Calculated properties

At the r2SCAN level, HfNb$_{2}$C$_{3}$ (hafnium niobium carbide) (P$\bar{3}$m1, No. 164) shows an intermediate principal plasma energy normalized to the largest of 1, an α$_{sol}$ (flat surface) of 46 %, a visible light transmittance of a film 10 nm thick of 49 %, a Q$_{LSP}$ (−ε′/ε″) at 633 nm of 0.07, a reflectivity at 633 nm of 41 % and a reflectance difference between polarizations at 633 nm of 5 points.
At the r2SCAN level, neutral V$_{Pt}$ (5-fold site) in intermetallic La$_{2}$Pt$_{3}$AuAl$_{4}$ (P$\bar{4}$m2, No. 115) (40-atom supercell) shows an average outward displacement of the defect's nearest neighbors of 0.141 angstrom and a maximum host-atom displacement of 0.172 angstrom.